LiInO2 [I41/amd] by PBEsol -> K0 102 GPa
osmium(IV) oxide (OsO2) [P42/mnm, No. 136], at 2.5 GPa by PBEsol -> K0 326 GPa